DFT results

- double perovskite barium nickel tungstate: PBEsol+U high-frequency relative permittivity 5.04, ionic dielectric constant ε<sub>ion</sub> 15.9, refractive index (RI) 2.25, birefringence magnitude 0.000, reflectivity below the band gap 0.147, optical polarizability 17.8 Å³ per formula unit
- AgNi (No. 221): DFT-HSE06 magnetization M 0.11 μB per atom
- CoNi<sub>2</sub>Sn<sub>4</sub> (No. 166): DFT-r2SCAN elastic constant C<sub>11</sub> 150 GPa, elastic constant C<sub>12</sub> 66.3 GPa, elastic constant C<sub>13</sub> 79.1 GPa, elastic constant C<sub>33</sub> 174 GPa, elastic constant C<sub>44</sub> 63.3 GPa, elastic constant C<sub>14</sub> 0.8 GPa
- aluminium antimonate (AlSbO<sub>4</sub>) (No. 30): DFT-r2SCAN avg. Bader charge (Al) 2.60 e, avg. Bader charge (Sb) 3.13 e, avg. Bader charge (O) -1.43 e
- AuSn<sub>3</sub>Sb<sub>2</sub> (No. 71): r²SCAN+rVV10 volume-normalised absorption cross-section of a small spherical particle in water over 400–700 nm 6.8 μm²/μm³, volume-normalised absorption cross-section of a small spherical particle in water over 700–1350 nm 1.5 μm²/μm³
- CsRbAlF<sub>6</sub> (No. 156): DFT-r2SCAN Fermi-level DOS projected onto Al 3p orbitals (per eV per Al atom) 0.001, Fermi-level DOS projected onto F 2p orbitals (per eV per F atom) 1.71
- β-gallium sesquioxide (No. 12), diffusion of interstitial Ni, q=+2, unpaired electrons: 2: DFT-r2SCAN E<sub>mig</sub> along [0 1 0] 0.47 eV, upper-bound estimate of the three-dimensional migration energy barrier 1.12 eV
- ZrTaMnRu (P4mm): DFT-r2SCAN ε″ (interband, 3 eV) 26, ε″ (interband, 5 eV) 16
- YZrRu<sub>2</sub> (No. 225): DFT-r2SCAN average Bader volume of Y 13.4 Å³, average Bader volume of Zr 14.0 Å³, average Bader volume of Ru 22.9 Å³
- ZnAl (Cm): DFT-r2SCAN ε″ (interband, 0.5 eV) 124, ε″ (interband, 0.75 eV) 42, ε″ (interband, 1 eV) 20, ε″ (interband, 1.25 eV) 12, ε″ (interband, 1.5 eV) 11, ε″ (interband, 2 eV) 30
- ZnAl2Cl8 (C2/m): r²SCAN+rVV10 m*<sub>DOS</sub> (electrons) 0.88 m0, N<sub>C</sub> (300 K) 2.1e+19 cm^-3, ΔE to next CB 1.34 eV, effective mass of a hole (m*<sub>h</sub>) 4.3 m0, m<sub>h</sub>* (DOS) 7.1 m0, valence band effective density of states N<sub>v</sub> at 300 K 4.7e+20 cm^-3
- BaSnNb2O8 (C2/m): DFT-r2SCAN m*<sub>DOS</sub> (electrons) 8.7 m0, N<sub>C</sub> (300 K) 6.4e+20 cm^-3, ΔE to next CB 0.69 eV, effective mass of a hole (m*<sub>h</sub>) 2.4 m0, m<sub>h</sub>* (DOS) 2.6 m0, valence band effective density of states N<sub>v</sub> at 300 K 1.1e+20 cm^-3